Calculated properties

Formula & Space group & Functional & Bulk modulus B [GPa] \\
\hline
SnMg$_{2}$Cs$_{2}$Te$_{4}$ & C2/m & HSE06 & 19 \\
GaIr$_{2}$Sr$_{2}$Si & P4mm & r²SCAN & 47 \\
AgLa$_{2}$LiO$_{2}$S$_{2}$ & P-4m2 & GGA-PBEsol & 77 \\
Ni$_{8}$ZrMg$_{3}$ & R3m & r²SCAN & 151 \\
IrMn$_{2}$ & P4/mmm & r²SCAN & 155 \\
Ga$_{4}$Ni$_{2}$Y & I4/mmm & GGA-PBEsol & 115 \\
In4As3S & I-42m & r²SCAN+rVV10 & 53 \\
Ga$_{2}$Ag$_{3}$Sc$_{2}$ & Cmmm & r²SCAN & 87 \\
Sc4TaN5 & Immm & r²SCAN & 242 \\
GaNbTi & P6$_{3}$/mmc & r²SCAN & 154 \\
Cd$_{6}$TeS$_{5}$ & P31m & GGA-PBEsol & 57 \\
Mg$_{6}$SrSi$_{2}$ & P4/mmm & r²SCAN & 48 \\